1. amorphous Si2N2O, Te on Si's site: HSE06 (remark: this method missed its lab check in oxides; a learned potential made the glass; often inside a band) standard deviation over sites of the vertical level above valence band (charge 0 to -1) 0.90 eV